Task: estimate the DFT-r2SCAN result for Rb2Cu2ZrS4 (P42/mcm, tetragonal).
Answer: total magnetic moment 0.00 μB/formula unit

Task: estimate the HISS result for VNi2Si2 (I4/mmm, tetragonal) (remark: another spin order may be lower).
Answer: total magnetic moment 1.70 μB/formula unit

Q: What does DFT-r2SCAN give for Ba2CeBiO6 (P-1, triclinic)?
A: The total magnetic moment is 0.00 μB/formula unit.

Task: estimate the DFT-r2SCAN result for ZrPd2Zn (Pmmn, orthorhombic).
Answer: total magnetic moment 0.00 μB/formula unit

Q: What does DFT-r2SCAN give for TaCoPt2Al4 (P4/mmm, tetragonal) (remark: another spin order may be lower)?
A: The total magnetic moment is 1.24 μB/formula unit.

Q: What does r²SCAN+rVV10 give for Ca10Bi3Sb3 (P-62m)?
A: The total magnetic moment is 1.88 μB/formula unit.

Task: estimate the DFT-PBE result for SrSiF6 (R-3, rhombohedral).
Answer: total magnetic moment 0.00 μB/formula unit

Task: estimate the DFT-r2SCAN result for Ti7Fe17Si8 (Fm-3m, cubic).
Answer: total magnetic moment 4.00 μB/formula unit